DFT results

| Formula | Space group | Theory | Result |
|---|---|---|---|
| monoclinic Cu7AgAu4 | C2/m | r2SCAN | average Bader charge of Cu 0.21 e; average Bader charge of Ag 0.09 e; average Bader charge of Au -0.40 e |
| Ag2HgSeCl2 | Cmc21 | r2SCAN+rVV10 | Cl 3p PDOS per atom integrated over occupied states 5.6; centroid of the occupied Cl 3p PDOS (E_VBM = 0) -2.99 eV |
| tetragonal Ti5NiZn4 | P4/mmm | r2SCAN | magnetic moment at the Ni site 0.53 μ_B |
| rhombohedral Cu2PtBr6 | R-3 | r2SCAN+rVV10 | CBM effective mass 1.30 m0 |